| Compound | Space group | Case | Functional | Result |
|---|---|---|---|---|
| Fe$_2$Ge$_3$Mn$_3$O$_{12}$ | Ia$\bar{3}$d | at 300 kelvin | r2SCAN+U | third-order anharmonic force in classically sampled thermal configurations as a percent of the harmonic force 15; percent of heat-carrying phonon scattering due to four-phonon processes 15; percentage of lattice thermal conductivity from wave-like tunnelling 70 |
| CuSeO$_4$·H$_2$O | P$\bar{1}$ | at 300 kelvin | r2SCAN | third-order anharmonic force in classically sampled thermal configurations as a percent of the harmonic force 18 |